DFT results

Q: What does r2SCAN give for ZrHgTeO6 [P-31c, trigonal]?
A: The conventional cell volume (Z = 2) is 243.9 Å³.

Q: What does PBEsol give for SnInAg6 [P-6m2, hexagonal]?
A: The conventional cell volume is 143.4 Å³ and the number of atoms in the cell is 8.

Q: What does r2SCAN+rVV10 give for Hf2As4O13F2 [C2, monoclinic]?
A: The conventional cell volume is 664.4 Å³, the number of atoms in the cell is 42 and the volume per atom is 15.82 Å³.

Q: What does r2SCAN give for Au5La2Si3 [Ibam, orthorhombic]?
A: The conventional cell volume is 812.8 Å³ and the number of atoms in the cell is 40.

Task: estimate the PET-MAD-S 1.6+D3(BJ) (machine-learned potential) result for PoTeSe4 [P2/m].
Answer: conventional cell volume 341.7 Å³, number of atoms in the cell 12 and volume per atom 28.48 Å³

Task: estimate the r2SCAN result for SnIrFeMg [F-43m, cubic].
Answer: conventional cell volume (Z = 4) 252.2 Å³ and volume per atom 15.76 Å³

Task: estimate the r2SCAN result for Hg31Ba7 [P-6m2, hexagonal].
Answer: conventional cell volume (Z = 1) 1071 Å³

Task: estimate the PET-OMat-S (machine-learned potential) result for LiNi2Co [P4/mmm, tetragonal].
Answer: conventional cell volume (Z = 1) 45.03 Å³

Task: estimate the HSEsol result for NiSO4 (nickel sulfate) [Cmcm, orthorhombic].
Answer: conventional cell volume 250.1 Å³ and number of atoms in the cell 24

Task: estimate the HSE06 result for Zr4B2SnGe [P-6m2].
Answer: conventional cell volume (8 atoms) 147.4 Å³ and volume per atom 18.42 Å³

Q: What does r2SCAN give for MgPt4Zn3 [I4/mmm]?
A: The conventional cell volume (16 atoms) is 231.0 Å³.

Task: estimate the PBEsol result for Mn4FeNi3 [Pmmm].
Answer: conventional cell volume (Z = 1) 92.40 Å³